r2SCAN+DMFT at 600 K with a fixed double counting predicts that Mn6Nb2Ti3Zn [P-1] (double counting: fixed, bands: r2scan, kelvin: 600) has a magnetic ions' share of the states at the poorer edge of the gap by DMFT, taken as 0 if there is no gap or a wide band sets it of 0.00 %.
PBEsol+DMFT at 600 K with a fixed double counting predicts that FeN [F-43m] (double counting: fixed, bands: pbesol, kelvin: 600) has a magnetic ions' share of the states at the poorer edge of the gap by DMFT, taken as 0 if there is no gap or a wide band sets it of 0.00 %.
PBEsol+DMFT at 600 K with J = 0.1 eV and a fixed double counting predicts that NiPd2 [Immm] (j: 0.1, double counting: fixed, bands: pbesol, kelvin: 600) has a magnetic ions' share of the states at the poorer edge of the gap by DMFT, taken as 0 if there is no gap or a wide band sets it of 0.00 %.
PBEsol+DMFT at 600 K predicts that IrLaNiO6 [P312] has a magnetic ions' share of the states at the poorer edge of the gap by DMFT, taken as 0 if there is no gap or a wide band sets it of 0.00 %.
PBEsol+DMFT at 600 K predicts that K4BaNb5O15 [C2/m] has a magnetic ions' share of the states at the poorer edge of the gap by DMFT, taken as 0 if there is no gap or a wide band sets it of 0.00 %.
PBEsol+DMFT at 600 K with a fixed double counting gives Ca3Ti2VN6 [P21/m] (double counting: fixed, bands: pbesol, kelvin: 600) a magnetic ions' share of the states at the poorer edge of the gap by DMFT, taken as 0 if there is no gap or a wide band sets it of 0.00 %.
r2SCAN+DMFT at 600 K with a fixed double counting gives Mn4TiW3 [P-4m2] (double counting: fixed, bands: r2scan, kelvin: 600) a magnetic ions' share of the states at the poorer edge of the gap by DMFT, taken as 0 if there is no gap or a wide band sets it of 0.00 %.
r2SCAN+DMFT at 600 K with a fixed double counting gives AlFe6Ga2 [C2/m] (double counting: fixed, bands: r2scan, kelvin: 600) a magnetic ions' share of the states at the poorer edge of the gap by DMFT, taken as 0 if there is no gap or a wide band sets it of 0.00 % and a mean lasting moment of the Fe atoms by DMFT of 1.63 μB.
r2SCAN+DMFT at 600 K with a fixed double counting predicts that Al2Mn4TiV [P4/mmm] (double counting: fixed, bands: r2scan, kelvin: 600) has a magnetic ions' share of the states at the poorer edge of the gap by DMFT, taken as 0 if there is no gap or a wide band sets it of 0.00 %.
r2SCAN+DMFT at 600 K with a fixed double counting gives LiZnCo4Mo2N8 [P-42m] (double counting: fixed, bands: r2scan, kelvin: 600) a magnetic ions' share of the states at the poorer edge of the gap by DMFT, taken as 0 if there is no gap or a wide band sets it of 0.00 %.
PBEsol+DMFT at 600 K with a fixed double counting predicts that CGaMn3 [Pm-3m] has a magnetic ions' share of the states at the poorer edge of the gap by DMFT, taken as 0 if there is no gap or a wide band sets it of 0.00 % and a mean lasting moment of the Mn atoms by DMFT of 2.51 μB.
PBEsol+DMFT at 600 K with a fixed double counting predicts that AlMn4V3 [Pmmm] has a magnetic ions' share of the states at the poorer edge of the gap by DMFT, taken as 0 if there is no gap or a wide band sets it of 0.00 %.